Calculations on Mg on In's site in InGa7N8 in Cm with HSE06 hybrid DFT yield a charge-state transition level (0/−1) referenced to the VBM of 0.12 eV and a charge-state transition level (0/−1) under the CBM of 2.57 eV.
With r2SCAN meta-GGA, we obtain for trigonal Li2NpN2 in P-3m1, No. 164 a splitting between the top valence band and the next same-spin band of 0.00 eV.
Calculations on orthorhombic BiNS2F6 in Cmmm, No. 65 (under +0.75% shear between [100] and [010]) with PBEsol+D3 (remark: doubtful) yield an average electron effective mass of 1.31 m₀.
Calculations on cubic CuMg3O4 in Pm-3m, No. 221 with r2SCAN meta-GGA yield a single-crystal elastic constant C11 of 289 GPa, a single-crystal elastic constant C12 of 119 GPa and a single-crystal elastic constant C44 of 131 GPa.
Calculations on hexagonal Bi2Ta3S6 in P63/mcm, No. 193 with r2SCAN meta-GGA yield a wavelength of the dip in R(λ) of 520 nm and a reflectance at the local minimum of the reflection spectrum of 32 %.
With r2SCAN meta-GGA, we obtain for cubic Mo6GaAl in Pm-3, No. 200 a CIELAB lightness of 81, an a* of -1, a yellowness (b*) of 2 and a chroma C* of 2.
With r2SCAN meta-GGA, we obtain for tetragonal CoNi2Pt in I-4m2, No. 119 a theoretical density of 12.9 g/cm3.
Calculations on Ca3Si2P4 in P21/c (at 300 K) with r2SCAN meta-GGA yield a Λ_median of heat-carrying phonons of 50 nm, a median group speed of heat-conducting phonon modes of 3.6 km/s and a median lifetime of the phonons responsible for heat conduction of 13 ps.
With r2SCAN with HSE06 band edges, we obtain for La on Ca's site in Ca4(CN2)N2 in Pnma (site 4c at 0.14 0.25 0.76, in the growth that favours it most) a ΔHf (EF = E_VBM + Eg/2) of -0.18 eV.
Calculations on monoclinic Pd5In in C2/m, No. 12 (lattice fixed to that of Pd5Ag) with HSE06 hybrid DFT yield a mean density of states in a window of roughly ±0.2 eV centred on EF of 0.441 states/eV per atom.
In the lab, ZnTe (F-43m) shows a zone-centre LO phonon of 26 meV. With r2SCAN and r2SCAN+rVV10, we obtain for hexagonal zinc telluride (ZnTe) in P63mc, No. 186 a highest infrared-active longitudinal optical mode frequency of 208 cm⁻¹.
With r2SCAN + spin-orbit coupling, we obtain for DyNiBi in F-43m (remark: The undoped crystal's own electrons and holes change the coefficient by 10 μV/K or more up to 10¹⁸ per cm³ at 300 K, up to 10¹⁹ at 600 K and up to 10²⁰ at 900 K, and the second set's often at heavier doping and lower temperature too. Those values, of which some even have their sign reversed, hang on the gap, and on giving electrons and holes the same relaxation time. In the DFT code and without spin-orbit coupling, HSE06 gives these bands a gap of 0.31 eV) a Seebeck coefficient at zero doping and T = 300 K of 63 μV/K, a Seebeck coefficient at zero doping and T = 600 K of 3 μV/K and a Seebeck coefficient at zero doping and T = 900 K of -17 μV/K.
With r2SCAN meta-GGA, we obtain for the (111) cubic TmNiBi surface in F-43m, No. 216 (Tm-terminated, with Ni beneath, from the bulk band edges) (remark: 4f levels left out) a surface electron affinity χ of 2.90 eV.
With r2SCAN+rVV10 and r2SCAN, we obtain for orthorhombic SrLaCuSe3 in Cmcm, No. 63 a Frohlich constant for electrons of 1.77, a binding energy of the electron polaron of 41 meV, a conduction-band polaron mass of 1.1 m₀, a Frohlich coupling strength for holes of 2.04, a polaron binding energy Ep (holes) of 47 meV and a hole-polaron mass m_pol of 1.7 m₀.
With DFT (PBEsol), we obtain for ScNbRu4 in F-43m (on the lattice of ScNbCo4) a lowest ω_opt(Γ) (< 0 if imaginary) of -93.54 cm⁻¹.
Calculations on rhombohedral AgNbBr6 in R-3, No. 148 with r2SCAN+rVV10 yield an energy above the convex hull of 16 meV/atom, a cohesive energy (E_coh) of 3.20 eV per atom and a theoretical density of 5.04 g/cm3.
With r2SCAN meta-GGA, we obtain for tetragonal Ca2IrCu in P4/mmm, No. 123 a Ca 3d projected DOS at the Fermi level (states/eV per Ca atom) of 0.19, an Ir 5d projected DOS at the Fermi level (states/eV per Ir atom) of 0.23 and a Cu 3d projected DOS at the Fermi level (states/eV per Cu atom) of 0.024.
With r2SCAN meta-GGA, we obtain for TmTaO4 in P2/c (at 300 K) an ω at 50% κph accumulation of 67 cm⁻¹ and an ω at 90% κph accumulation of 310 cm⁻¹.
Calculations on a F–vacancy defect pair (FO–VSc) in cubic scandium(III) oxide with HSE06 hybrid DFT (remark: the host may rearrange around F_O–v_Sc(+1)) yield a metastable charge-state transition level (+1/0) referenced to the VBM of 1.81 eV and a metastable charge-state transition level (+1/0) under the CBM of 3.88 eV.
With r2SCAN meta-GGA, we obtain for Hf4CoGa in I422 an electron occupation of the 4p subshell per gallium atom of 2.6 and an occupied Ga 4p band center relative to the Fermi level of -2.68 eV.
Calculations on tetragonal CaCuMg14O16 in P4/mmm, No. 123 with r2SCAN meta-GGA yield a single-crystal elastic constant C11 of 297 GPa, a single-crystal elastic constant C12 of 94.1 GPa, a single-crystal elastic constant C13 of 98.0 GPa, a single-crystal elastic constant C33 of 280 GPa, a single-crystal elastic constant C44 of 138 GPa and a single-crystal elastic constant C66 of 140 GPa.
With r2SCAN meta-GGA, we obtain for Sr5Ga3 in I4/mcm a bulk modulus of 26 GPa.
Calculations on tetragonal SrRhSi3 in I4mm, No. 107 with r2SCAN meta-GGA yield a plasma energy ħω_p of 4.27 eV, a Fermi-surface rms average of vF of 6.00 ×10⁵ m/s, a product of resistivity and mean free path of 17.5 ×10⁻¹⁶ Ω m², a minimum plasma frequency of 4.08 eV, a maximum plasma frequency of 4.62 eV and a resistivity–mean free path product along the best axis of 15.1 ×10⁻¹⁶ Ω m².
Calculations on hexagonal Sb3NS3 in P63/m, No. 176 with r2SCAN meta-GGA yield a r2SCAN band gap before spin-orbit correction of 0.98 eV.